First-principles data

Task: estimate the r2SCAN result for YMn4Ag3 in #123.
Answer: total magnetic moment per formula unit 0.00 μB

Task: estimate the HSE06 result for NaCuHgHfO4 in P2/c.
Answer: total spin moment 0.00 μB/formula unit

Task: estimate the r2SCAN result for NiPd2GaSi2 in Pnma.
Answer: magnetic moment per formula unit 0.00 μB

Task: estimate the r2SCAN result for Tb4C2N in #12 (remark: 4f moments left out; the magnetic order is undecided).
Answer: total spin moment 1.00 μB/formula unit